First-principles data

m-HfO$_2$, defect pair of a carbon dopant on an oxygen site and a carbon dopant on an oxygen site (C$_{\mathrm{O}}$–C$_{\mathrm{O}}$) by HSE (remark: a level of C_O–C_O may be missing; shallow levels aren't counted) → minimum stable defect charge q -4 e
rutile GeO$_2$ (space group P4$_2$/mnm), defect pair of a nitrogen dopant on an oxygen site and an interstitial hydrogen atom (N$_{\mathrm{O}}$–H$_{\mathrm{i}}$) by HSE (remark: shallow levels aren't counted) → minimum stable defect charge q 0 e
θ-Al$_2$O$_3$ (space group C2/m), defect pair of a hafnium dopant on an aluminum site and a hafnium dopant on an aluminum site (Hf$_{\mathrm{Al}}$–Hf$_{\mathrm{Al}}$) by HSE (remark: the host may rearrange around Hf_Al–Hf_Al(-2); shallow levels aren't counted) → minimum stable defect charge q -2 e
diamond cubic Si, defect pair of sulfur on a lattice site and an interstitial carbon atom (S$_{\mathrm{Si}}$–C$_{\mathrm{i}}$) by HSE (remark: S_Si–C_i(0) can rearrange into a lower defect; S_Si–C_i(0) has rearranged away from the named sites; S_Si–C_i can rearrange into a lower defect; shallow levels aren't counted) → minimum stable defect charge q 0 e
HfZrO4 (space group Pc), Al on Hf's site next to Al on Zr's site, an ordered alloy by HSE (remark: shallow levels aren't counted) → minimum stable defect charge q -2 e